Formula	Space group	System	Method	Remark	Result
Mn3CrCoGe3	P6322	-	PBEsol+DMFT	-	theoretical band gap E<sub>g</sub> 0.00 eV
Mg<sub>8</sub>Al	#12	(001)-oriented surface	r2SCAN+rVV10	-	electron work function 3.91 eV
GdCuZn<sub>2</sub>	#63	-	DFT (r2SCAN)	-	magnetization 1.26 T; spin polarization at the Fermi level 17 %
WPt<sub>12</sub>Zn<sub>3</sub>	#123	-	DFT (r2SCAN)	-	g(E<sub>F</sub>) 0.79 per eV per atom
alpha-RuP<sub>4</sub>	#14	p-type transport	r2SCAN+SOC	The undoped crystal's own electrons and holes change the coefficient by 10 μV/K or more up to 10¹⁹ per cm³ at 900 K, and the second set's often at heavier doping and lower temperature too. Those values hang on the gap, and on giving electrons and holes the same relaxation time. r2SCAN usually makes a gap too narrow. HSE06 gives these bands a gap of 1.49 eV	thermoelectric power at room temperature and a carrier density of 1e+18 cm⁻³ 598 uV/K; thermoelectric power at room temperature and a carrier density of 1e+19 cm⁻³ 402 uV/K; thermoelectric power at room temperature and a carrier density of 1e+20 cm⁻³ 218 uV/K; thermoelectric power at room temperature and a carrier density of 1e+21 cm⁻³ 77 uV/K
W<sub>2</sub>NCl<sub>9</sub>	#14	point defect Se<sub>i</sub>	the study of a defect (r2SCAN+rVV10, against HSE06's band edges, with one trapped carrier's self-interaction removed)	-	ΔH<sub>f</sub> of the defect at E<sub>F</sub> = E<sub>VBM</sub> + E<sub>g</sub>/2 in its most favorable growth limit 0.49 eV; energy to form the interstitial from its elemental reservoir at a mid-gap Fermi level 0.49 eV
LaMg2Ga	Cmcm	-	DFT (r2SCAN)	-	reflectivity (450 nm) 66 %; reflectivity (550 nm) 64 %; reflectivity (633 nm) 64 %; reflectivity (650 nm) 65 %
Hf<sub>5</sub>Mn<sub>4</sub>Cu	#123	under uniaxial strain of -2.4% in the [110] direction	DFT-PBEsol	-	cell volume per atom 15.4 A^3/atom
YAlCO	#186	(11-20)-oriented surface, YAlCO-terminated, with YAlCO beneath, from the bulk band edges	DFT (r2SCAN)	-	surface ionization potential (IP) 3.62 eV
titanite-type CaGe<sub>2</sub>O<sub>5</sub>	#15	point defect v<sub>O</sub><sup>×</sup>, Wyckoff site 8f, x = 0.19, y = 0.44, z = 0.93, O-rich chemical potential	DFT (r2SCAN)	-	unrelaxed defect formation energy 4.77 eV; change in net magnetic moment 0.0 μB
Hf<sub>3</sub>NbZn<sub>8</sub>	#156	-	DFT (r2SCAN)	-	abs(m<sub>spin</sub>) on Nb (SOC) 0.77 μB; net spin magnetisation including spin-orbit coupling 3.50 μB per formula unit
YCu<sub>6</sub>Zn<sub>6</sub>	#71	-	DFT (r2SCAN)	-	EFG V<sub>zz</sub> (Y) 4.14 ×10²¹ V/m²; yttrium electric field gradient (EFG) asymmetry parameter 0.19
CaYIO<sub>6</sub>	#163	-	DFT (r2SCAN)	-	cell volume per atom 14.0 A^3/atom
MgPdSn	#62	-	DFT (r2SCAN)	-	interband part of Im ε(ω) at a photon energy of 3 eV 12; interband part of Im ε(ω) at a photon energy of 5 eV 5.5
La<sub>5</sub>PdTe<sub>4</sub>	#139	-	r2SCAN+rVV10	-	EFG V<sub>zz</sub> (Pd) 17.1 ×10²¹ V/m²; palladium electric field gradient (EFG) asymmetry parameter 0.00; Pd quadrupolar coupling constant C<sub>Q</sub> (absolute value) 272 MHz; Pd NQR frequency ν<sub>NQR</sub> (highest line) 81.7 MHz
ScAlGe<sub>2</sub>	#139	-	DFT (r2SCAN)	-	EFG V<sub>zz</sub> (Sc) 0.19 ×10²¹ V/m²; scandium electric field gradient (EFG) asymmetry parameter 0.00; Sc quadrupolar coupling constant C<sub>Q</sub> (absolute value) 1.03 MHz; Sc NQR frequency ν<sub>NQR</sub> (highest line) 0.221 MHz; EFG V<sub>zz</sub> (Al) -0.14 ×10²¹ V/m²; aluminum electric field gradient (EFG) asymmetry parameter 0.00